DFT results

When Ge₃Si₅ (space group Amm2) is calculated with GGA-PBEsol (remark: doubtful: the gap is so narrow that the bands may be inverted), the CBM effective mass is 0.29 m_e.

When diopside (CaMgSi2O6) (space group C2/c) (+2% biaxial strain in the (001) plane) is calculated with r²SCAN, the CBM effective mass is 0.45 m_e.

We ran r²SCAN on Li₂PbSiO₄ (space group I4̄2m) and found that its CBM effective mass is 0.80 m_e.

When NaTlO₂ (space group R3̄m) is calculated with GGA-PBEsol, the CBM effective mass is 0.23 m_e.